We ran r²SCAN on As4CoFe [#10] and found that its formation enthalpy is -0.21 eV/atom.

We ran r²SCAN on GaNiRh2Sc4 [#166] and found that its scandium 3d occupation number per atom is 1.8, its scandium 3d band centre (filled states only, Fermi level at zero) is -2.30 eV, its nickel 3d occupation number per atom is 8.9, its nickel 3d band centre (filled states only, Fermi level at zero) is -2.01 eV, its rhodium 4d occupation number per atom is 8.4 and its rhodium 4d band centre (filled states only, Fermi level at zero) is -2.80 eV.

We ran r²SCAN + SOC on CsCuF6Ge [#5] and found that its valence-band spin splitting is 0.00 meV and its CB spin splitting is 0.00 meV.

We ran r²SCAN+rVV10 on AgGaGeSe4 [#82] and found that its C16 is -0.5 GPa.

We ran r²SCAN+U on Br6K2LiNp [#14] and found that its magnetization is 0.14 T.

We ran r²SCAN on a hole trapped by its own lattice distortion in T2-Al2C2Mg (remark: no self-trapped carrier was found) and found that its stabilisation energy of the self-trapped state is 0.00 eV.

When Co2F6Zn [#162] is calculated with r²SCAN+U, the u_rms of Zn along c at 298 K is 0.081 angstrom, the rms vibrational amplitude of zinc in a direction perpendicular to c at 298 K is 0.081 angstrom, the u_rms of Co along c at 298 K is 0.098 angstrom, the rms vibrational amplitude of cobalt in a direction perpendicular to c at 298 K is 0.076 angstrom, the u_rms of F along c at 298 K is 0.104 angstrom and the rms vibrational amplitude of fluorine in a direction perpendicular to c at 298 K is 0.096 angstrom.

When As2Se6Sn3 [#147] is calculated with HISS, the calculated largest gap near E_F is 0.520 eV and the calculated E_LUMO − E_HOMO is 0.520 eV.

We ran r²SCAN+rVV10 with HSE06 band edges on H_i in SbSiTe3 [#148] (in the growth that favours it most) (remark: further charges may be stable) and found that its E_f(q = +1, E_F = E_VBM) is 1.50 eV and its E_f(q = -1, E_F = E_VBM) is 1.70 eV.

When GeNi14W [#123] is calculated with r²SCAN, the shortest Ni–Ni bond length is 2.47 angstrom, the shortest Ni–Ge distance is 2.50 angstrom and the shortest W–Ni distance is 2.50 angstrom.

We ran r²SCAN+U+rVV10 on CrSO4·5H2O [P-1] and found that its modulus of rigidity is 14.4 GPa, its tensile modulus is 38.1 GPa, its Poisson's ratio ν is 0.32, its mass per unit volume is 2.19 g/cm3, its B is 31.9 GPa and its universal anisotropic index is 0.99.

When holes in Ba3Ca2Si2N6 [C2/c] is calculated with r²SCAN + SOC, the 300 K Seebeck coefficient when doped to 1e+18 carriers per cubic centimeter is 590 uV/K, the 300 K Seebeck coefficient when doped to 1e+19 carriers per cubic centimeter is 392 uV/K and the 300 K Seebeck coefficient when doped to 1e+20 carriers per cubic centimeter is 199 uV/K.

We ran r²SCAN+DMFT at 600 K with a fixed double counting, paramagnetic, from the conductivity under 0.5 eV on AgFe [#123] (double counting: fixed, bands: r2scan, kelvin: 600, wavelength: 5000) and found that its effective plasma frequency ω_p from the DMFT optical spectral weight below 0.5 eV is 4.27 eV.

When Ca2YRuO6 [P21/c] is calculated with r²SCAN, the electron band mass is 1.20 m0.

We ran PBEsol on In3Al2SbTe6 [C2/m] and found that its lowest Γ-point phonon frequency excluding acoustic modes (imaginary reported as negative) is 47.79 1/cm.

When PdZn3 [#63] is calculated with r²SCAN+SOC, the calculated electronic band gap is 0.00 eV.

When PdS2Ti [#2] is calculated with r²SCAN+rVV10, the cell volume per atom is 17.3 Å³/atom.

We ran r²SCAN on 99Ru Mössbauer spectroscopy of NiO6RuSr [#5] and found that its isomeric shift of ruthenium referred to Ru metal is 0.33 mm/s, its Ru quadrupole coupling constant is -0.73 mm/s, its electric field gradient V_zz at Ru is -9.45 ×10²¹ V/m² and its η_Q(Ru) is 0.21.

When Li2NiO8W2 [#2] is calculated with r²SCAN+U, the C45 is 0.8 GPa, the C46 is 7.5 GPa and the C56 is -10.5 GPa.

We ran r²SCAN on a CrV(111) slab [#227] (13.3 Å film) and found that its calculated electronic band gap is 0.00 eV.

We ran r²SCAN on the (110) surface of MnN [F-43m] (ending in MnN over MnN) and found that its direction-averaged surface stress (tensile positive) is 0.9 N/m.

We ran r²SCAN+rVV10 on the RbCl(100) (Fm-3m)/SrO(100) (Fm-3m) interface and found that its work of separation per unit area is 0.270 J/m², its minimum distance across the interface d_min is 3.10 angstrom and its interface dipole potential step ΔV is -0.337 eV.

When La6As3Se2S [C2/m] is calculated with r²SCAN+rVV10, the bare Drude plasma energy is 4.03 eV, the unscreened plasma energy (minimum over polarisation directions) is 3.94 eV, the position of the lowest plasmon resonance is 1.48 eV, the energy width of the transparent range above the plasmon is 0.50 eV, the solar absorptivity of the opaque material is 58 % and the visible light transmittance of a 10 nm film is 66 %.

When Mg3Pd3In [R-3m] is calculated with r²SCAN, the N_4d(E_F) of Pd in states/(eV·Pd atom) is 0.18, the N_5s(E_F) of In in states/(eV·In atom) is 0.14 and the N_5p(E_F) of In in states/(eV·In atom) is 0.52.